DFT results

Crystal  Symmetry  Method  Remark  Result
AsN9  P21/c  DFT (r2SCAN)  -  unit cell volume 590.4 Å³; number of formula units Z 4
Nb3B3C  Cmcm  r2SCAN+rVV10  -  cell volume 292.3 Å³; number of atoms in the cell 28
magnesium molybdate (MgMoO4)  C2/c  r2SCAN+rVV10  -  unit cell volume 278.9 Å³; number of atoms in the cell 24
Cu2Nb2O7  C2  CHGNet 0.3.0 (machine-learned potential)  -  cell volume 382.8 Å³; number of atoms in the cell 22; volume per atom 17.40 Å³
BaRh2Zn  R-3m  r2SCAN+SOC  -  unit cell volume (hexagonal axes, Z = 3) 282.3 Å³
Bi2Cs5  Ibam  DFT (r2SCAN)  -  unit cell volume (28 atoms) 1582 Å³
TlLiF2  P4/nmm  DFT (r2SCAN)  -  unit-cell volume 116.5 Å³; number of formula units Z 2
cubic STO  -  DFT-PBE  -  volume of the unit cell (5 atoms) 61.06 Å³
Al3W6Nb2Ta  Immm  hybrid DFT (HSE06)  doubtful: it relaxed to a cell whose proportions differ from the given one's by over 8%  cell volume 388.3 Å³; number of atoms in the cell 24
RhTe6Cl3  R-3c  HSE06+D3  -  cell volume V (hexagonal axes, 60 atoms) 1632 Å³
Ta2AuAl  I4/mmm  DFT (r2SCAN)  -  cell volume V 134.2 Å³; number of formula units Z 2; volume per atom 16.78 Å³
Zn8Cu  I4/mmm  DFT (r2SCAN)  -  cell volume V 247.7 Å³; number of formula units Z 2
MgRb2GeO4  I-4  r2SCAN+D3(BJ)-ATM  -  conventional cell volume (16 atoms) 263.4 Å³; volume per atom 16.46 Å³
Al3Cu2  I4/mmm  DFT (r2SCAN)  -  cell volume 137.3 Å³; number of formula units Z 2; volume per atom 13.73 Å³
indium(III) bromide (InBr3)  P21/c  rev-vdW-DF2  -  unit cell volume (16 atoms) 552.1 Å³; volume per atom 34.51 Å³
Sr2Rh4PdSb3  P-4m2  DFT (r2SCAN)  -  unit cell volume 212.1 Å³; number of formula units Z 1
Ti2GeN  R-3m  HISS  -  volume of the unit cell (hexagonal axes) 151.8 Å³; number of atoms in the cell 12; volume per atom 12.65 Å³
WInO4  C2/m  PET-OMat-S (machine-learned potential)  doubtful: it relaxed to a cell whose proportions differ from the given one's by over 8%  unit cell volume (24 atoms) 304.4 Å³; volume per atom 12.68 Å³
Ti2PbSrO6  P4/mmm  SevenNet-l3i5 (machine-learned potential)  -  volume of the unit cell (10 atoms) 123.8 Å³
TiZnIr2  P4/mmm  PET-OMAD-S (machine-learned potential)  -  cell volume V 55.58 Å³; number of formula units Z 1
ZrScMg  I4mm  MS0  -  unit cell volume (6 atoms) 141.7 Å³; volume per atom 23.62 Å³
chalcopyrite-type zinc tin phosphide  -  r2SCAN+rVV10  -  unit cell volume (16 atoms) 357.8 Å³; volume per atom 22.36 Å³
In8NP7  P-4m2  DFT-PBEsol  -  volume of the unit cell (16 atoms) 382.7 Å³
TlNa3Br4  Pm-3m  r2SCAN+rVV10  -  unit cell volume 236.2 Å³; number of atoms in the cell 8; volume per atom 29.52 Å³